First-principles data

Compound, Space group, System, Theory, Remark, Result, measured
Sr3SeO6, "R-3, No. 148", -, r2SCAN, -, volume 13.8 Å³/atom, -
ordered FeSe0.5S0.5, "P4mm, No. 99", -, r2SCAN+rVV10, -, elastic constant (C11) 80.7 GPa; elastic constant (C12) 36.1 GPa; elastic constant (C13) 15.0 GPa; elastic constant (C33) 28.9 GPa; elastic constant (C44) 13.6 GPa; elastic constant (C66) 49.9 GPa, -
Si0.89B0.11O0.176N1.179 glass, -, -, r2SCAN with HSE06's shift, a learned potential made the glass, calculated Tauc gap 4.606 eV; refractive index at 633 nm 1.943, -
KNa5Br6, "C2/m, No. 12", -, r2SCAN+rVV10, -, calculated least direct gap 4.90 eV, -
V2RhC, "R3m, No. 160", -, PET-OMAD-S (machine-learned potential), -, bulk modulus 245 GPa, -
V3Mo3Ni2, R32, -, r2SCAN, -, density of states within about 0.4 eV of the Fermi level 1.041 states/eV per atom; spin polarisation near the Fermi level 9.02 %; largest spin moment on one atom 0.533 μB, -
Sc2PdCuAl4, Amm2, "Zr substituting for Sc (next to 10 Al and 3 Cu), 1 in 8", LDA, doubtful: it includes the strain energy of another functional's geometry, substitution energy 0.13 eV, -
Ni3Bi2Se2, "C2/m, No. 12", -, r2SCAN, -, shear modulus 16.6 GPa; Young's modulus 46.0 GPa; Poisson ratio 0.38; density 9.15 g/cm³; hydrostatic bulk modulus 64.5 GPa; universal anisotropy index 4.1, "density = 9.21 g/cm³ (Bi2Ni3S2 type (parkerite), single crystal, X-ray density, X-ray diffraction)"
83SnO2-8.8Ga2O3-8.2In2O3 glass (mol%), -, -, r2SCAN+rVV10, a learned potential made the glass, harmonic heat capacity (500 K) 0.452 J/(g K); harmonic heat capacity (600 K) 0.467 J/(g K), -
BaPd3Zn9, "C2/m, No. 12", -, r2SCAN, -, unscreened plasma energy of free electrons 4.44 eV; least unscreened plasma energy over polarisations 4.24 eV; lowest plasmon 10.88 eV; plasmonic quality −ε1/ε2 at 633 nm 0.79; sunlight absorbed by an opaque piece 29 %; daylight through a 10 nm film 30 %, -
RuB2, Pmmn, -1% biaxial strain in the (100) plane, HISS, -, "density of states within about 0.2 eV of the Fermi level 0.104 states/eV per atom; energy relative to the unstrained cell 3.885 meV/atom; mean in-plane stress, positive in tension -7.157 GPa", -
Pt7Sb, "Fm-3m, No. 225", -, r2SCAN, -, states at Fermi level with spin-orbit coupling 1.03 per eV per atom, -